We ran r2SCAN+rVV10 on Sr3As2 (tristrontium diarsenide) (Pnma, orthorhombic) and found that its bulk over shear modulus is 1.62, its longitudinal sound speed is 4.07 km/s, its transverse sound speed is 2.37 km/s, its mean sound speed is 2.63 km/s, its Debye temperature is 247 K and its minimum lattice thermal conductivity is 0.49 W/(m K).
We ran r²SCAN on La3Mg2Zn7 (R-3m, rhombohedral) (remark: metallic, and in good metals electrons carry most of the heat) and found that its bulk over shear modulus is 3.74, its longitudinal sound speed is 3.59 km/s, its transverse sound speed is 1.60 km/s, its mean sound speed is 1.80 km/s, its Debye temperature is 195 K and its minimum lattice thermal conductivity is 0.50 W/(m K).
We ran r²SCAN on MnAl2 (Cmmm) (remark: metallic, and in good metals electrons carry most of the heat) and found that its bulk over shear modulus is 1.25, its longitudinal sound speed is 6.82 km/s, its transverse sound speed is 4.25 km/s, its mean sound speed is 4.68 km/s, its Debye temperature is 574 K and its minimum lattice thermal conductivity is 1.4 W/(m K).
We ran r²SCAN on Y2Rh4ZnGa3 (P-4m2) (remark: metallic, and in good metals electrons carry most of the heat) and found that its bulk over shear modulus is 5.04, its longitudinal sound speed is 4.58 km/s, its transverse sound speed is 1.82 km/s, its mean sound speed is 2.06 km/s, its Debye temperature is 235 K and its minimum lattice thermal conductivity is 0.67 W/(m K).
When Cu7Zn2 (P-62m, hexagonal) is calculated with r²SCAN (remark: metallic, and in good metals electrons carry most of the heat), the bulk over shear modulus is 3.41, the longitudinal sound speed is 4.80 km/s, the transverse sound speed is 2.20 km/s, the mean sound speed is 2.48 km/s, the Debye temperature is 324 K and the minimum lattice thermal conductivity is 0.98 W/(m K).
When Sc4InSiN2 (P-6m2, hexagonal) is calculated with r²SCAN (remark: metallic, and in good metals electrons carry most of the heat), the bulk over shear modulus is 1.44, the longitudinal sound speed is 7.14 km/s, the transverse sound speed is 4.29 km/s, the mean sound speed is 4.75 km/s, the Debye temperature is 560 K and the minimum lattice thermal conductivity is 1.4 W/(m K).
When Ag2MnSbSe4 (Pmn21, orthorhombic) is calculated with r2SCAN+rVV10 (remark: metallic, and in good metals electrons carry most of the heat), the bulk over shear modulus is 7.13, the longitudinal sound speed is 3.10 km/s, the transverse sound speed is 1.07 km/s, the mean sound speed is 1.21 km/s, the Debye temperature is 120 K and the minimum lattice thermal conductivity is 0.32 W/(m K).
We ran r²SCAN on Ni2InSeS2 (Cc) and found that its bulk over shear modulus is 2.69, its longitudinal sound speed is 4.31 km/s, its transverse sound speed is 2.15 km/s, its mean sound speed is 2.41 km/s, its Debye temperature is 264 K and its minimum lattice thermal conductivity is 0.65 W/(m K).
We ran r2SCAN+U on Ta2MoO6 (P-31m, trigonal) and found that its bulk over shear modulus is 2.06, its longitudinal sound speed is 6.07 km/s, its transverse sound speed is 3.30 km/s, its mean sound speed is 3.68 km/s, its Debye temperature is 480 K and its minimum lattice thermal conductivity is 1.4 W/(m K).
We ran r²SCAN on Hf4C2BiS (P-6m2, hexagonal) (remark: metallic, and in good metals electrons carry most of the heat) and found that its bulk over shear modulus is 1.79, its longitudinal sound speed is 4.66 km/s, its transverse sound speed is 2.64 km/s, its mean sound speed is 2.93 km/s, its Debye temperature is 343 K and its minimum lattice thermal conductivity is 0.85 W/(m K).
When SrMgVF6 (P-31c, trigonal) is calculated with r2SCAN+U, the bulk over shear modulus is 2.61, the longitudinal sound speed is 5.53 km/s, the transverse sound speed is 2.79 km/s, the mean sound speed is 3.12 km/s, the Debye temperature is 384 K and the minimum lattice thermal conductivity is 1.1 W/(m K).
We ran r²SCAN on Fe2Pt (Immm) (remark: metallic, and in good metals electrons carry most of the heat) and found that its bulk over shear modulus is 2.91, its longitudinal sound speed is 4.76 km/s, its transverse sound speed is 2.31 km/s, its mean sound speed is 2.60 km/s, its Debye temperature is 326 K and its minimum lattice thermal conductivity is 0.93 W/(m K).
We ran r2SCAN+U on SrCoSeO6 (C2) and found that its bulk over shear modulus is 2.04, its longitudinal sound speed is 6.41 km/s, its transverse sound speed is 3.49 km/s, its mean sound speed is 3.89 km/s, its Debye temperature is 502 K and its minimum lattice thermal conductivity is 1.4 W/(m K).
When C8H8Br2CoN4 (I4122, tetragonal) is calculated with r2SCAN+rVV10, the bulk over shear modulus is 2.08, the longitudinal sound speed is 3.97 km/s, the transverse sound speed is 2.15 km/s, the mean sound speed is 2.40 km/s, the Debye temperature is 313 K and the minimum lattice thermal conductivity is 0.88 W/(m K).
When V2O3F3 (P1) is calculated with r2SCAN+U, the bulk over shear modulus is 0.69, the longitudinal sound speed is 5.00 km/s, the transverse sound speed is 3.52 km/s, the mean sound speed is 3.82 km/s, the Debye temperature is 490 K and the minimum lattice thermal conductivity is 1.2 W/(m K).
When Hf3Ru4Zn (P4/mmm, tetragonal) is calculated with r²SCAN (remark: metallic, and in good metals electrons carry most of the heat), the bulk over shear modulus is 2.05, the longitudinal sound speed is 5.11 km/s, the transverse sound speed is 2.78 km/s, the mean sound speed is 3.10 km/s, the Debye temperature is 367 K and the minimum lattice thermal conductivity is 0.94 W/(m K).
We ran r²SCAN on Ti8C4N (R-3m, rhombohedral) (remark: metallic, and in good metals electrons carry most of the heat) and found that its bulk over shear modulus is 1.53, its longitudinal sound speed is 8.58 km/s, its transverse sound speed is 5.07 km/s, its mean sound speed is 5.62 km/s, its Debye temperature is 727 K and its minimum lattice thermal conductivity is 2.0 W/(m K).
We ran r²SCAN on CaPd4In2Al (R-3m, rhombohedral) (remark: metallic, and in good metals electrons carry most of the heat) and found that its bulk over shear modulus is 2.42, its longitudinal sound speed is 3.72 km/s, its transverse sound speed is 1.92 km/s, its mean sound speed is 2.15 km/s, its Debye temperature is 244 K and its minimum lattice thermal conductivity is 0.61 W/(m K).
When Co3Ni (Pmm2, orthorhombic) is calculated with r²SCAN (remark: metallic, and in good metals electrons carry most of the heat), the bulk over shear modulus is 2.36, the longitudinal sound speed is 6.20 km/s, the transverse sound speed is 3.23 km/s, the mean sound speed is 3.61 km/s, the Debye temperature is 489 K and the minimum lattice thermal conductivity is 1.5 W/(m K).
When HgCd2S3 (Cmc21, orthorhombic) is calculated with r2SCAN+rVV10, the bulk over shear modulus is 4.18, the longitudinal sound speed is 3.79 km/s, the transverse sound speed is 1.62 km/s, the mean sound speed is 1.83 km/s, the Debye temperature is 185 K and the minimum lattice thermal conductivity is 0.45 W/(m K).
We ran r²SCAN on Pr2Re3B6 (C2/c, monoclinic) (remark: metallic, and in good metals electrons carry most of the heat) and found that its bulk over shear modulus is 1.76, its longitudinal sound speed is 6.00 km/s, its transverse sound speed is 3.41 km/s, its mean sound speed is 3.79 km/s, its Debye temperature is 485 K and its minimum lattice thermal conductivity is 1.3 W/(m K).
We ran r²SCAN on BaCuZnGe2 (I-4m2, tetragonal) (remark: metallic, and in good metals electrons carry most of the heat) and found that its bulk over shear modulus is 1.59, its longitudinal sound speed is 4.29 km/s, its transverse sound speed is 2.51 km/s, its mean sound speed is 2.78 km/s, its Debye temperature is 302 K and its minimum lattice thermal conductivity is 0.69 W/(m K).
When Mg4AlB10 (P6/mmm, hexagonal) is calculated with r²SCAN (remark: metallic, and in good metals electrons carry most of the heat), the bulk over shear modulus is 1.24, the longitudinal sound speed is 11.0 km/s, the transverse sound speed is 6.88 km/s, the mean sound speed is 7.58 km/s, the Debye temperature is 1073 K and the minimum lattice thermal conductivity is 3.1 W/(m K).
We ran r²SCAN on Ho2Pd2In (P4/mbm) (remark: metallic, and in good metals electrons carry most of the heat) and found that its bulk over shear modulus is 2.57, its longitudinal sound speed is 3.78 km/s, its transverse sound speed is 1.92 km/s, its mean sound speed is 2.15 km/s, its Debye temperature is 230 K and its minimum lattice thermal conductivity is 0.55 W/(m K).